{"compound": "K4Ru2OBr10", "space_group": "I4/mmm", "method": "r2SCAN+rVV10", "Ru-site Vzz [×10²¹ V/m²]": 7.69, "EFG asymmetry (Ru)": 0.00, "absolute value of the nuclear quadrupole coupling constant of ruthenium [MHz]": 85.5, "highest Ru NQR frequency [MHz]": 25.6, "O-site Vzz [×10²¹ V/m²]": -1.54, "EFG asymmetry (O)": 0.00}
{"compound": "triclinic C6H3ONCl4", "space_group": "P-1, no. 2", "method": "r2SCAN+rVV10 shifted to the HSE06 gap", "refractive index n at 57° from [100] (λ = 589 nm)": 1.66, "n at 589 nm along the indicatrix axis 40° from the crystallographic c axis": 1.79, "refractive index n at 40° from [100] (λ = 589 nm)": 2.14}
{"compound": "monoclinic GaZnCsTe3", "space_group": "C2/c, no. 15", "method": "HSE06", "computed bandgap [eV]": 2.10}
{"compound": "rhombohedral CoO", "space_group": "R-3m, no. 166", "method": "r2SCAN+U", "distance to the convex hull [meV/atom]": 0.0, "ρ_calc [g cm⁻³]": 6.43, "experiment": "CoO (rock salt, Fm-3m): density = 6.438 g/cm³ (299 K, X-ray density)"}